Crystal & Symmetry & Theory & Remark & Result \\
\hline
PtPdSbO$_6$ & C2/c, #15 & r²SCAN shifted to the HSE06 gap & - & n$_∞$ 3.22; ε$_∞$ 10.4; real refractive index (589 nm) 3.35; Δn(λ → ∞) 0.274; birefringence at a wavelength of 589 nm 0.811; photon energy hν at the 1 per micron onset of direct absorption 1.31 eV \\
ordered Cd$_{0.5}$Zn$_{0.5}$Te & P3m1, #156 & r²SCAN & without LO-TO splitting & ω$_{max}$(Γ) 189 cm^-1 \\
NH4NaPO3F·H2O & Pc & r²SCAN and r²SCAN+rVV10 & - & largest linear electro-optic coefficient 1.40 pm/V; largest EO figure of merit n³r 4.65 pm/V; largest electro-optic n³r normalised to the permittivity along the field 0.80 pm/V \\
SrO & P63/mmc & r²SCAN & - & ab-plane hole mass 2.8 m₀; c-axis hole mass m$_h$,c 0.69 m₀ \\